First-principles data

At the DFT (r2SCAN) level, rhombohedral Sr2Ir3Sn [#166] shows a plasma frequency of 3.66 eV, a rms Fermi velocity of 4.25 ×10⁵ m/s, a resistivity times mean free path of 16.8 ×10⁻¹⁶ Ω m², a lowest plasma frequency of 3.42 eV, a highest plasma frequency of 4.10 eV and a resistivity times mean free path along best axis of 14.9 ×10⁻¹⁶ Ω m².
At the DFT (r2SCAN) level, hexagonal Hf4GaC2Te [#187] shows a plasma frequency of 3.40 eV, a rms Fermi velocity of 6.23 ×10⁵ m/s, a resistivity times mean free path of 27.5 ×10⁻¹⁶ Ω m², a lowest plasma frequency of 1.86 eV, a highest plasma frequency of 3.95 eV and a resistivity times mean free path along best axis of 21.0 ×10⁻¹⁶ Ω m².
At the DFT (r2SCAN) level, FeRuRh2Ir4 [P4/mmm] shows a plasma frequency of 4.62 eV, a rms Fermi velocity of 3.36 ×10⁵ m/s, a resistivity times mean free path of 8.67 ×10⁻¹⁶ Ω m², a lowest plasma frequency of 4.13 eV, a highest plasma frequency of 4.85 eV and a resistivity times mean free path along best axis of 8.08 ×10⁻¹⁶ Ω m².
At the DFT (r2SCAN) level, orthorhombic Sc2Rh5Sn [#55] shows a plasma frequency of 3.05 eV, a rms Fermi velocity of 2.75 ×10⁵ m/s, a resistivity times mean free path of 16.4 ×10⁻¹⁶ Ω m², a lowest plasma frequency of 2.84 eV, a highest plasma frequency of 3.15 eV and a resistivity times mean free path along best axis of 15.0 ×10⁻¹⁶ Ω m².
According to DFT (r2SCAN), Rh4Zn2SnGe [P4/mmm] has a plasma frequency of 5.04 eV, a rms Fermi velocity of 6.64 ×10⁵ m/s, a resistivity times mean free path of 14.0 ×10⁻¹⁶ Ω m², a lowest plasma frequency of 4.66 eV, a highest plasma frequency of 5.73 eV and a resistivity times mean free path along best axis of 10.1 ×10⁻¹⁶ Ω m².
According to DFT (r2SCAN), Ni14ZnGa [Amm2] has a plasma frequency of 4.91 eV, a rms Fermi velocity of 3.13 ×10⁵ m/s, a resistivity times mean free path of 8.49 ×10⁻¹⁶ Ω m², a lowest plasma frequency of 4.59 eV, a highest plasma frequency of 5.27 eV and a resistivity times mean free path along best axis of 6.50 ×10⁻¹⁶ Ω m².
At the r2SCAN+U level, Na2TlNiO4 [P2/m] shows a plasma frequency of 0.31 eV, a rms Fermi velocity of 1.27 ×10⁵ m/s, a resistivity times mean free path of 740 ×10⁻¹⁶ Ω m², a lowest plasma frequency of 0.25 eV, a highest plasma frequency of 0.34 eV and a resistivity times mean free path along best axis of 604 ×10⁻¹⁶ Ω m².
At the DFT (r2SCAN) level, B19 MgCd shows a plasma frequency of 6.74 eV, a rms Fermi velocity of 11.6 ×10⁵ m/s, a resistivity times mean free path of 13.2 ×10⁻¹⁶ Ω m², a lowest plasma frequency of 6.12 eV, a highest plasma frequency of 7.34 eV and a resistivity times mean free path along best axis of 11.5 ×10⁻¹⁶ Ω m².
According to DFT (r2SCAN), tetragonal Cu2Ag [#139] has a plasma frequency of 8.41 eV, a rms Fermi velocity of 11.2 ×10⁵ m/s, a resistivity times mean free path of 8.01 ×10⁻¹⁶ Ω m², a lowest plasma frequency of 8.24 eV, a highest plasma frequency of 8.49 eV and a resistivity times mean free path along best axis of 7.59 ×10⁻¹⁶ Ω m².
According to DFT (r2SCAN), cubic ScRh2In [#225] has a plasma frequency of 3.17 eV, a rms Fermi velocity of 6.19 ×10⁵ m/s and a resistivity times mean free path of 32.4 ×10⁻¹⁶ Ω m².
According to r2SCAN+rVV10, Na2TlCeSe4 [P2/m] has a plasma frequency of 1.56 eV, a rms Fermi velocity of 1.55 ×10⁵ m/s, a resistivity times mean free path of 66.8 ×10⁻¹⁶ Ω m², a lowest plasma frequency of 0.90 eV, a highest plasma frequency of 1.95 eV and a resistivity times mean free path along best axis of 47.4 ×10⁻¹⁶ Ω m².
At the DFT (r2SCAN) level, orthorhombic CaMg2Ni [#63] shows a plasma frequency of 4.86 eV, a rms Fermi velocity of 5.55 ×10⁵ m/s, a resistivity times mean free path of 12.5 ×10⁻¹⁶ Ω m², a lowest plasma frequency of 4.18 eV, a highest plasma frequency of 5.70 eV and a resistivity times mean free path along best axis of 9.34 ×10⁻¹⁶ Ω m².